Compound; Symmetry; Method; Remark; μ_0M_s [T]; Ferromagnetic stabilization energy relative to the lowest competing magnetic order [meV per magnetic atom]
VInF6; #74; r²SCAN+U; the magnetic order is undecided; 0.15; 0.1